When orthorhombic CrS3Sb in No. 62 (at 600 K) is calculated with r2SCAN+rVV10, the grain-interior phonon thermal conductivity parallel to a at 100 nm grain size is 0.88 W/(m·K), the b-axis lattice thermal conductivity of a single 100 nm grain is 3.4 W/(m·K) and the lattice thermal conductivity along the c axis within a single 100 nm grain is 0.70 W/(m·K).

When monoclinic Br8Li2Sn3 in No. 12 is calculated with r2SCAN+rVV10, the mean Li Bader volume is 4.0 Å³, the mean Sn Bader volume is 23.5 Å³ and the mean Br Bader volume is 40.9 Å³.

When electrons in AgZn2GaTe4 in I-42m is calculated with r2SCAN+SOC, the Seebeck coefficient α for a doping density of 1e+18/cm³ at 900 K is -391 uV/K, the Seebeck coefficient α for a doping density of 1e+19/cm³ at 900 K is -220 uV/K and the Seebeck coefficient α for a doping density of 1e+20/cm³ at 900 K is -151 uV/K.

We ran DFT-r2SCAN on tetragonal Al3Ir4Sc in No. 123 and found that its computed energy gap is 0.00 eV.

We ran r2SCAN+rVV10 on tetragonal YSi2(001) with a Pd3Sn(100) overlayer and found that its work of separation (WoS) is 4.85 J m-2, its smallest cross-interface atomic separation is 2.35 Å and its contact potential difference Φ(Pd3Sn) − Φ(YSi2) is 0.51 eV.

When trigonal Cr2Ga4O9 in No. 165 is calculated with DFT-r2SCAN, the bulk modulus K is 235 GPa.

We ran DFT-r2SCAN on monoclinic Cu2Rb2S4U in No. 12 and found that its E_above_hull is 0.0 meV/atom, its E_coh is 4.26 eV atom⁻¹, its theoretical density is 5.18 g/cc and its ΔEf with SOC is -1.299 eV atom⁻¹.

When Zr6VRu5 in Immm is calculated with DFT-r2SCAN, the formation energy from the elements is -0.60 eV atom⁻¹.

When a P-for-O substitution in monoclinic AgO2Rb in No. 15 (1 in 16) is calculated with DFT-r2SCAN, the substitutional energy is 2.49 eV.

When orthorhombic F3K2O4SSb in No. 19 is calculated with DFT-r2SCAN, the per-atom electron population of the occupied K(3p) states is 6.0, the band center ε_3p − E_VBM of occupied K states is -11.00 eV, the per-atom electron population of the occupied Sb(5s) states is 1.6, the band center ε_5s − E_VBM of occupied Sb states is -5.24 eV, the per-atom electron population of the occupied Sb(5p) states is 1.3 and the band center ε_5p − E_VBM of occupied Sb states is -3.75 eV.

When a Sb vacancy defect in monoclinic AsIrSb in No. 14 (in the growth that favours it most) is calculated with r2SCAN with HSE06 band edges (remark: further charges may be stable), the formation energy at the VBM for charge state 0 is 3.09 eV, the formation energy at the VBM for charge state -1 is 3.72 eV and the formation energy at the VBM for charge state -2 is 4.68 eV.

We ran DFT-r2SCAN on orthorhombic GeN2Ti4 in No. 63 (remark: metallic, and in good metals electrons carry most of the heat) and found that its Wiedemann–Franz electronic thermal conductivity at 300 K is 17 W/(m·K), its Pugh's ratio B/G is 1.76, its longitudinal sound velocity vL is 7.93 km/s, its S-wave velocity VS is 4.51 km/s, its vm is 5.01 km/s, its Debye temperature θD is 646 K and its κ_min is 1.8 W/(m·K).

When monoclinic B2Se7Tl2 in No. 15 is calculated with r2SCAN+rVV10, the average electron effective mass is 0.83 m_0.

When orthorhombic LiNOSi in No. 59 is calculated with BLYP, the formation energy from the elements is -1.65 eV atom⁻¹.

We ran DFT-PBEsol on monoclinic GaLiO6SiTi in No. 8 and found that its average volume per atom is 9.3 Å³/atom.

We ran DFT-r2SCAN on Er2CuCd in P4/mmm and found that its ρ(300 K) for 8 nm × 8 nm wire (r2SCAN, SOC-corrected where applicable) is 39.3 μΩ cm, its r2SCAN Drude scattering time τ of electrons at 300 K, including any SOC correction is 7.8 fs, its resistivity due to phonon scattering at 77 K, calculated with Ziman's formula is 6.80 μΩ cm, its plasma frequency (r2SCAN, with any SOC correction) is 4.47 eV, its r2SCAN phonon-limited temperature coefficient of resistivity α at 300 K with any correction for spin-orbit coupling is 0.342 % per K and its resistivity along the most resistive direction divided by that along the least resistive (r²SCAN, any spin-orbit correction included) is 1.11.

We ran DFT-r2SCAN on Ca4PtZn in C2/c (remark: elastically unstable) and found that its theoretical density is 3.90 g/cc.

When monoclinic BaCrF4 in No. 12 is calculated with r2SCAN+U, the single-crystal elastic constant C11 is 57.7 GPa, the single-crystal elastic constant C12 is 24.9 GPa, the single-crystal elastic constant C13 is 40.9 GPa, the single-crystal elastic constant C22 is 57.4 GPa, the single-crystal elastic constant C23 is 27.1 GPa and the single-crystal elastic constant C33 is 76.6 GPa.

When RbK3As2O5 in Cm is calculated with DFT-r2SCAN, the ΔE(VB1–VB2) is 0.50 eV.

We ran DFT-PBEsol on a (11-20)-oriented film of BaCu2Rh (about 8 Å thick (on the ordered crystal's own axes), with Ag for the outermost Cu) and found that its electron work function is 3.64 eV.

When a Ba vacancy defect in rhombohedral As2Ba3O8 in No. 166 (site 6c at 0 0 0.21) is calculated with r2SCAN with HSE06 band edges, the (-/2-) thermodynamic transition level above the valence band edge is 1.68 eV and the (-/2-) thermodynamic transition level below the conduction band edge is 4.60 eV.

When TeO3(12-32) on an Ag3AsSe3(11-20) substrate is calculated with r2SCAN+rVV10 with HSE06 band edges, the valence-band offset (TeO3 minus Ag3AsSe3) is -2.98 eV and the conduction-band offset (TeO3 minus Ag3AsSe3) is -1.18 eV.

We ran r2SCAN+rVV10 on PrScO3(100) with a LiF(100) overlayer and found that its work of separation (WoS) is 0.611 J m-2, its smallest cross-interface atomic separation is 1.88 Å and its interfacial dipole shift is -0.863 eV.

When Ba4Li3AgAs4 in Imm2 is calculated with PET-OMat-S+D3(BJ) (machine-learned potential), the wavenumber of the lowest-lying optical phonon at the Brillouin zone centre (negative if imaginary) is 65.97 cm-1.